According to r2SCAN, Gd4Si3S12 (space group P21/c) has a formation energy of -1.62 eV/atom. According to r2SCAN, Cu4Au5 (space group I4/mmm) has a formation energy of -0.03 eV/atom. According to r2SCAN with HSE06 band edges, Nb(Sc) in wolframite-type NbScO4 (space group P2/c) has a number of unpaired electrons (q = +2) of 0.00, a number of unpaired electrons (q = +1) of 1, a number of unpaired electrons (q = 0) of 2 and a number of unpaired electrons (q = -1) of 3. According to r2SCAN+SOC, PtIrNi2 (space group R-3m) has an orbital moment per Pt atom (M ∥ c) of 0.025 μ_B. At the r2SCAN+rVV10 level, LaMg8Sb6 (space group R-3) shows a mean atoms-in-molecules (AIM) charge on La of 1.51 e, a mean atoms-in-molecules (AIM) charge on Mg of 1.54 e and a mean atoms-in-molecules (AIM) charge on Sb of -2.30 e. At the r2SCAN with HSE06 band edges level, V(Y) in bixbyite Y2O3 (site 8a at 0 0 0) shows a full width at half maximum of the emission band at room temperature for electron capture at charge -2 of 0.64 eV. At the r2SCAN level, Au5La2Ge3 (space group Ibam) shows a La 5d PDOS at E_F (states/eV/La atom) of 0.68, a La 4f PDOS at E_F (states/eV/La atom) of 0.098, an Au 5d PDOS at E_F (states/eV/Au atom) of 0.11, a Ge 4s PDOS at E_F (states/eV/Ge atom) of 0.035 and a Ge 4p PDOS at E_F (states/eV/Ge atom) of 0.40. According to r2SCAN+rVV10, In2MgCaCl6 (space group R-3) has a Mg quadrupolar coupling magnitude of 0.233 MHz, a highest nuclear quadrupole resonance frequency of magnesium of 0.070 MHz, an electric field gradient V_zz at In of 1.16 ×10²¹ V/m², an EFG asymmetry (In) of 0.00, an In quadrupolar coupling magnitude of 21.6 MHz and a highest nuclear quadrupole resonance frequency of indium of 3.61 MHz. According to r2SCAN, Bi2FeGaO6 (space group R3) has a maximum local magnetic moment of 3.83 μ_B, a volume magnetization μ_0M of 0.00 T and an energy of the lowest non-ferromagnetic order relative to the ferromagnetic state of -24 meV per magnetic atom. According to r2SCAN+U+rVV10 shifted to the HSE06 gap, TiKCl4 (space group C2/c) has a theoretical offset of the absorption onset above the band gap of 0.38 eV, a direct absorption onset at α = 10 μm⁻¹ of 4.71 eV, an α_dir(589 nm) of 0.00 per μm and a limiting efficiency of a 0.5-micrometre-thick solar cell based on the direct absorption spectrum of 3.1 %. According to r2SCAN+U shifted to the HSE06 gap, Sn2CeLiBr8 (space group P2/m) has a real part of the refractive index at 589 nm with the electric field 9° off the a axis of 2.05, a refractive index n_b at 589 nm of 2.05 and a n (λ = 589 nm, E nearly ⊥ ab) of 2.07. At the r2SCAN level, CoLaB4 (space group Pbam) shows a bulk elastic modulus of 173 GPa. At the r2SCAN level, V(Au) (q = 0) in AuSr2Ge3 (space group Fmmm) (24-atom cell) shows a density of states N(E) averaged over approximately E_F ± 0.4 eV of 0.267 states/eV per atom. According to r2SCAN+rVV10, CrCu2S4 (space group I-42m) (at 300 K) has a frequency below which phonons contribute 50% of κ_L of 53 cm-1 and a frequency below which phonons contribute 90% of κ_L of 138 cm-1. According to r2SCAN+rVV10, HfAg4Se4 (space group I-42m) has a number of electrons in occupied 4d states per Ag atom of 9.8, a mean energy of the filled silver 4d states measured from the valence band edge of -3.52 eV, a number of electrons in occupied 5d states per Hf atom of 3.0, a number of electrons in occupied 4p states per Se atom of 4.7 and a mean energy of the filled selenium 4p states measured from the valence band edge of -2.83 eV. According to r2SCAN, InGaAsN (space group P3m1) has a formation energy of -0.01 eV/atom. At the HSE06 level, WTaO4 (space group Cmmm) shows a theoretical bandgap energy of 0.52 eV. At the PBEsol level, Ga substituting for Si in Cs2SiF6 (space group Fm-3m) (1 in 4) shows a substitution energy E_sub of 6.67 eV. According to r2SCAN+rVV10, AuAgO2 (space group C2/m) has an electron m* (∥ b) of 0.76 m_e, an electron effective mass at 10° from c* of 1.0 m_e and an electron effective mass at 10° from the a axis of 4.2 m_e. According to r2SCAN, RuFeP2 (space group Pmc21) has a d(log moment)/d(log volume) of 5.50 and a bulk modulus under hydrostatic loading of 189 GPa. According to r2SCAN with HSE06 band edges, N(Te) in CoGeTe (space group Pbca) has a (0/+1) donor level above the valence band of 0.17 eV, a (0/+1) donor level below the conduction band of 0.62 eV, a (−1/0) acceptor level above the valence band of 0.33 eV and a (−1/0) acceptor level below the conduction band of 0.46 eV. According to r2SCAN+U, Mn2FeGaO6 (space group P1) has an energy above the convex hull of 43 meV per atom and a density of 5.43 g cm⁻³. At the HSE06 level, CuBF4 (space group P21/c) shows a theoretical bandgap energy of 3.39 eV. According to PBEsol, Mg6SSe5 (space group C2/m) has a frequency of the lowest Γ-point optical mode (negative values denote imaginary frequencies) of 104.2 cm-1, a direction-averaged optical dielectric constant of 6.489, an orientation-averaged phonon thermal conductivity at room temperature of 5.505 W m⁻¹ K⁻¹, a mean phonon thermal conductivity κ_ph at room temperature, excluding phonon-isotope scattering of 5.586 W m⁻¹ K⁻¹ and a directionally averaged long-wavelength refractive index of 2.547.